- monoclinic MgMnO4H2 [#14]: r2SCAN+rVV10 magnetic moment 0.00 μB per formula unit
- cubic RhIrMnHf [#216]: LAK magnetic moment 5.01 μB per formula unit
- triclinic C2H10ClFeN6O3S2 [#2]: r2SCAN+rVV10 total spin moment 0.00 μB per formula unit
- MoCrRh6 [P-6m2]: DFT (r2SCAN) net moment per formula unit 0.00 μB
- tetragonal Au14CrMg [#123]: DFT (r2SCAN) net magnetic moment 4.30 μB per formula unit
- tetragonal Fe3P [#82]: AM05 magnetic moment per formula unit 5.15 μB
- CeAs5 [P21/m]: DFT (r2SCAN) (remark: the magnetic order is undecided) total spin moment per formula unit 0.00 μB
- CoO2 [R-3m]: HSE06+D3 magnetic moment 0.00 μB/formula unit